First-principles data

| crystal | symmetry | theory | result |
|---|---|---|---|
| HfTiIr$_{2}$ | #123 | DFT-r2SCAN | unit cell volume 64.40 Å³; number of formula units Z 1; volume per atom 16.10 Å³ |
| AuC4N3 | P21/m | r²SCAN+D4 | unit cell volume 268.3 Å³; number of atoms in the cell 16; volume per atom 16.77 Å³ |
| In$_{3}$GaSb$_{2}$As$_{2}$ | #156 | DFT-PBEsol | unit cell volume (8 atoms) 239.6 Å³ |
| SiSn | Pmna | DFT-PBEsol | unit cell volume 209.9 Å³; number of formula units Z 4 |
| 1T-VSe$_{2}$ | #164 | rVV10 | unit cell volume 62.70 Å³; number of atoms in the cell 3; volume per atom 20.90 Å³ |
| half-Heusler NbCoSn | - | DFT-r2SCAN | unit cell volume 208.6 Å³; number of formula units Z 4 |
| FeIr3 | I4/mmm | DFT-HSE06 | unit cell volume (8 atoms) 110.1 Å³ |
| Ba2CaGa | Cmmm | DFT-r2SCAN | unit cell volume 736.3 Å³; number of atoms in the cell 16 |
| hexagonal WO$_{3}$ | #191 | DFT-PBE | unit cell volume (Z = 3) 183.5 Å³ |
| Ta4Ir5As5 | I-4 | DFT-HSE06 | unit cell volume (Z = 2) 525.5 Å³ |
| Ti$_{2}$FeSb$_{2}$ | #187 | DFT-r2SCAN | unit cell volume 93.55 Å³; number of atoms in the cell 5; volume per atom 18.71 Å³ |
| K2EuGeSe5 | P21/c | revPBE+D3 | unit cell volume 1002 Å³; number of formula units Z 4; volume per atom 27.84 Å³ |
| Sr$_{2}$Al$_{2}$Si$_{2}$PN$_{5}$ | #1 | r²SCAN+SOC | unit cell volume (Z = 1) 165.3 Å³ |
| inverse Heusler Fe$_{2}$CoGa | - | DFT (LDA) | unit cell volume 172.8 Å³; number of atoms in the cell 16 |
| Mg$_{4}$CuGa | #97 | MS-B86bl | unit cell volume 232.5 Å³; number of formula units Z 2 |
| BaCu$_{3}$O$_{4}$ | #65 | DFT-r2SCAN | unit cell volume (Z = 2) 239.0 Å³ |